wolframite-type magnesium molybdate | r2SCANh | E_f: -2.5 eV per atom; vs experiment: MgMoO4 (C2/m): formation enthalpy -341.2 kcal/mol (298 K, EMF)
monoclinic C2H6ONCl [P2_1/m, No. 11] | r2SCAN+rVV10 | B/G: 2.70 | longitudinal wave speed cL: 4.20 km s⁻¹ | transverse sound velocity: 2.09 km s⁻¹ | average elastic wave velocity vm: 2.34 km s⁻¹ | Debye temperature: 327 K | κL,min: 1.0 W/(m·K)